Simulation summary

Sc3IrC4 (C2/m) by r2SCAN => reflectance (450 nm) 41 %, reflectance (550 nm) 42 %, reflectance (633 nm) 40 %, reflectance (650 nm) 40 %
La-Au-Ga compound La$_{2}$AuGa$_{10}$ (I4/mmm) by r2SCAN => reflectance (450 nm) 64 %, reflectance (550 nm) 61 %, reflectance (633 nm) 63 %, reflectance (650 nm) 63 %
Pb (Fm-3m) by r2SCAN => reflectance (450 nm) 71 %, reflectance (550 nm) 71 %, reflectance (633 nm) 68 %, reflectance (650 nm) 67 %
barium magnesium platinum antimonide (Ba$_{2}$MgPt$_{4}$Sb$_{3}$) (P$\bar{4}$m2) by r2SCAN => reflectance (450 nm) 38 %, reflectance (550 nm) 52 %, reflectance (633 nm) 51 %, reflectance (650 nm) 51 %